Calculated properties

With DFT-r2SCAN, we obtain for Ti5In [Cmmm] a volume of the conventional unit cell of 216.4 Å³, a number of formula units Z of 2 and a volume per atom of 18.03 Å³.
With DFT-r2SCAN, we obtain for CaAg₄O₃ [P1̄, No. 2] a unit cell volume of 1328 Å³ and a number of atoms in the cell of 80.